Calculated properties

GeSb2Se4 in R3m | rev-vdW-DF2 | cell volume (hexagonal axes, Z = 3): 547.0 Å³
Ta2Mo3 in I4/mmm | EAM (force field) | unit cell volume (Z = 2): 164.7 Å³
K2AgAuO2 in C2/m | HSE06 hybrid DFT | unit cell volume (12 atoms): 333.5 Å³
Mg2CdZnSe4 in Amm2 | r2SCAN-L | volume of the unit cell: 414.9 Å³ | number of formula units Z: 2